Calculated properties

When As2Mg2Zn (No. 156) is calculated with PET-MAD-S 1.6 (machine-learned potential), the volume of the conventional unit cell (5 atoms) is 100.4 Å³. We ran MACE-MPA-0 (machine-learned potential) on AgCo2Cu4Pt (No. 25) and found that its volume of the conventional unit cell (Z = 1) is 104.9 Å³. When B6CrMn2 (No. 191) is calculated with PBEsol, the volume of the unit cell is 66.29 Å³ and the number of formula units Z is 1. When Ca2Pd2Bi (C2/c) is calculated with MACE-MPA-0 (machine-learned potential), the unit cell volume (Z = 4) is 479.4 Å³. We ran MACE-MPA-0 (machine-learned potential) on O6PbSrTi2 (No. 107) and found that its unit cell volume (20 atoms) is 254.4 Å³. We ran r2SCAN on CdI2-type titanium dichloride (No. 164) and found that its cell volume V is 69.39 Å³, its number of formula units Z is 1 and its volume per atom is 23.13 Å³. We ran HSE06 on Ba4SeTe3 (No. 65) and found that its cell volume is 669.9 Å³, its number of atoms in the cell is 16 and its volume per atom is 41.87 Å³. We ran HSE06 on Cd3Si2Sn2Sr2Zn (No. 5) and found that its cell volume V is 494.1 Å³ and its number of formula units Z is 2.